Simulation summary

HSE06 + spin-orbit coupling predicts that negative charge carriers (e⁻) in BaS$_{3}$Sr$_{2}$ [#164] has a Seebeck coefficient α for a doping density of 1e+18/cm³ at 900 K of -640 uV/K, a Seebeck coefficient α for a doping density of 1e+19/cm³ at 900 K of -442 uV/K, a Seebeck coefficient α for a doping density of 1e+20/cm³ at 900 K of -249 uV/K and a Seebeck coefficient α for a doping density of 1e+21/cm³ at 900 K of -85 uV/K.
r2SCAN + spin-orbit coupling predicts that negative charge carriers (e⁻) in GeSeTe [#71] (remark: The undoped crystal's own electrons and holes change the coefficient by 10 μV/K or more up to 10²¹ per cm³ at 300 K, up to 10²¹ at 600 K and up to 10²¹ at 900 K, and the second set's often at heavier doping and lower temperature too. Those values, of which some even have their sign reversed, hang on the overlap, and on giving electrons and holes the same relaxation time. r2SCAN can close a real gap) has a Seebeck coefficient α for a doping density of 1e+18/cm³ at 900 K of 4 uV/K, a Seebeck coefficient α for a doping density of 1e+19/cm³ at 900 K of 3 uV/K, a Seebeck coefficient α for a doping density of 1e+20/cm³ at 900 K of 0 uV/K and a Seebeck coefficient α for a doping density of 1e+21/cm³ at 900 K of -33 uV/K.
r2SCAN + spin-orbit coupling predicts that negative charge carriers (e⁻) in HfMgS$_{6}$Sc$_{2}$ [#146] has a Seebeck coefficient α for a doping density of 1e+18/cm³ at 900 K of -815 uV/K, a Seebeck coefficient α for a doping density of 1e+19/cm³ at 900 K of -617 uV/K, a Seebeck coefficient α for a doping density of 1e+20/cm³ at 900 K of -419 uV/K and a Seebeck coefficient α for a doping density of 1e+21/cm³ at 900 K of -223 uV/K.
r2SCAN + spin-orbit coupling predicts that holes in the valence band of ordered GaSb$_{0.25}$As$_{0.75}$ [#215] (remark: The undoped crystal's own electrons and holes change the coefficient by 10 μV/K or more up to 10¹⁸ per cm³ at 600 K and up to 10¹⁹ at 900 K, and the second set's often at heavier doping and lower temperature too. Those values, of which some even have their sign reversed, hang on the gap, and on giving electrons and holes the same relaxation time. r2SCAN usually makes a gap too narrow. HSE06 gives these bands a gap of 0.69 eV) has a Seebeck coefficient α for a doping density of 1e+18/cm³ at 900 K of -39 uV/K, a Seebeck coefficient α for a doping density of 1e+19/cm³ at 900 K of 341 uV/K, a Seebeck coefficient α for a doping density of 1e+20/cm³ at 900 K of 216 uV/K and a Seebeck coefficient α for a doping density of 1e+21/cm³ at 900 K of 92 uV/K.